Simulation summary

Calculations on thiourea phase I (CH4N2S) (at 4 GPa) with r2SCAN+D3(BJ) yield a calculated lowest direct bandgap of 3.491 eV. With HSE06, we obtain for rhombohedral SrMgS2O8 (space group R-3) a calculated lowest direct bandgap of 8.163 eV. Calculations on hexagonal sodium tin antimonide NaSnSb (space group P6_3mc) with r2SCAN0 yield a calculated lowest direct bandgap of 1.433 eV. With HSE06, we obtain for orthorhombic calcium zinc oxide Ca2ZnO3 (space group Immm) a calculated lowest direct bandgap of 4.607 eV.